Simulation summary

crystal, symmetry, method, result
beta-BaZrF₆, -, r2SCAN, elastic tensor component C11 158 GPa; elastic tensor component C12 43.8 GPa; elastic tensor component C13 14.0 GPa; elastic tensor component C22 138 GPa; elastic tensor component C23 86.5 GPa; elastic tensor component C33 79.6 GPa
BaSc₂F₈, #12, r2SCAN, elastic tensor component C44 49.5 GPa; elastic tensor component C55 60.2 GPa; elastic tensor component C66 13.4 GPa; elastic tensor component C15 -1.6 GPa; elastic tensor component C25 -22.9 GPa; elastic tensor component C35 -16.0 GPa